Q: What does r2SCAN give for tetragonal AuPd₅Si (No. 123)?
A: The elastic stiffness constant C11 is 229 GPa, the elastic stiffness constant C12 is 165 GPa, the elastic stiffness constant C13 is 134 GPa, the elastic stiffness constant C33 is 243 GPa, the elastic stiffness constant C44 is 52.0 GPa and the elastic stiffness constant C66 is 93.4 GPa.